DFT results

Q: What does r2SCAN+U give for EuMn2O3 (P-3m1)?
A: The imaginary part of the interband dielectric function at 0.5 eV is 9.6, the imaginary part of the interband dielectric function at 0.75 eV is 5.2, the imaginary part of the interband dielectric function at 1 eV is 3.4, the imaginary part of the interband dielectric function at 1.25 eV is 2.7, the imaginary part of the interband dielectric function at 1.5 eV is 2.1 and the imaginary part of the interband dielectric function at 2 eV is 1.1.

Task: estimate the r2SCAN meta-GGA result for monoclinic BiGa₄Zn (No. 12).
Answer: imaginary part of the interband dielectric function at 3 eV 20 and imaginary part of the interband dielectric function at 5 eV 4.1

Q: What does r2SCAN meta-GGA give for Sc2TaRu5Si2 (P4/mbm)?
A: The imaginary part of the interband dielectric function at 3 eV is 23 and the imaginary part of the interband dielectric function at 5 eV is 15.

Q: What does r2SCAN meta-GGA give for ScCo2B2C (I4/mmm)?
A: The imaginary part of the interband dielectric function at 3 eV is 9.9 and the imaginary part of the interband dielectric function at 5 eV is 7.7.

Task: estimate the r2SCAN meta-GGA result for MnNiRhIn (F-43m).
Answer: imaginary part of the interband dielectric function at 3 eV 8.8 and imaginary part of the interband dielectric function at 5 eV 7.2

Task: estimate the r2SCAN+rVV10 result for cubic MgSr₃O (No. 221).
Answer: imaginary part of the interband dielectric function at 0.5 eV 37, imaginary part of the interband dielectric function at 0.75 eV 15, imaginary part of the interband dielectric function at 1 eV 7.8, imaginary part of the interband dielectric function at 1.25 eV 6.9, imaginary part of the interband dielectric function at 1.5 eV 6.5 and imaginary part of the interband dielectric function at 2 eV 7.6

Task: estimate the r2SCAN meta-GGA result for Ca3Rh (P63/m).
Answer: imaginary part of the interband dielectric function at 3 eV 5.8 and imaginary part of the interband dielectric function at 5 eV 2.5

Q: What does r2SCAN meta-GGA give for ThCr2Si2-type Co₂NdSi₂?
A: The imaginary part of the interband dielectric function at 3 eV is 11 and the imaginary part of the interband dielectric function at 5 eV is 7.8.